SevenNet-l3i5 (machine-learned potential) predicts that KTlZn2Bi2 (P-3m1, No. 164) has a conventional cell volume of 190.7 Å³, a number of atoms in the cell of 6 and a volume per atom of 31.79 Å³.
r2SCAN+rVV10 predicts that Si7C (P-43m, No. 215) has a conventional cell volume (Z = 1) of 137.8 Å³.
PBEsol+D3(BJ)-ATM predicts that Sc3Pd2GaSn3 (P-6, No. 174) has a conventional cell volume of 170.6 Å³, a number of formula units Z of 1 and a volume per atom of 18.95 Å³.
DFT (PBE) predicts that Ni4SiGe3 (Cm) has a conventional cell volume of 218.0 Å³ and a number of formula units Z of 2.
DFT (PBEsol) gives Na2LiRh3S6 (R-3) a conventional cell volume (hexagonal axes, Z = 3) of 609.7 Å³.
r2SCAN meta-GGA predicts that Sc2Cu6Zn (P-3m1) has a conventional cell volume (9 atoms) of 128.8 Å³.
DFT-LDA gives Mg2Zn3S4Se (I-4m2, No. 119) a conventional cell volume of 409.9 Å³ and a number of atoms in the cell of 20.
r2SCAN meta-GGA predicts that InB2N2P (I-4m2) has a conventional cell volume (Z = 2) of 129.6 Å³.
HISS predicts that TaNiCu4 (F-43m, No. 216) has a conventional cell volume of 296.8 Å³ and a number of atoms in the cell of 24.
EAM (force field) gives Ta2W3 (P4/mmm) a conventional cell volume of 165.7 Å³, a number of formula units Z of 2 and a volume per atom of 16.57 Å³.
MACE-MPA-0 (machine-learned potential) gives MgCdTe2 (P-4m2, No. 115) a conventional cell volume (4 atoms) of 143.0 Å³.
r2SCAN meta-GGA predicts that LaMnSbO6 (P-31c, No. 163) has a conventional cell volume (Z = 2) of 237.6 Å³ and a volume per atom of 13.20 Å³.